[r2SCAN+D3(BJ)] monoclinic InGaI6 (#5): conventional cell volume (16 atoms) = 607.3 Å³
[DFT-PBEsol] NaNbO2(OH)2 (Fdd2): unit cell volume = 615.7 Å³, number of atoms in the cell = 64
[DFT-r2SCAN] orthorhombic B3AlNP3 (#38): cell volume V = 188.2 Å³, number of formula units Z = 2, volume per atom = 11.76 Å³
[DFT-r2SCAN] orthorhombic Mg3La2YZn6In3 (#22): unit cell volume (Z = 4) = 1319 Å³, volume per atom = 21.99 Å³
[DFT-r2SCAN] orthorhombic Ag3AlS4 (#38): unit cell volume (Z = 2) = 351.0 Å³, volume per atom = 21.94 Å³
[DFT-r2SCAN] monoclinic Ba3Ag3Au (#12): cell volume V (Z = 4) = 933.0 Å³, volume per atom = 33.32 Å³
[DFT-PBEsol] FeCo2Ni2Pt (Cm): cell volume (Z = 4) = 273.1 Å³, volume per atom = 11.38 Å³
[DFT-PBEsol] tetragonal Mg3LiAg2 (#123): conventional cell volume (6 atoms) = 108.9 Å³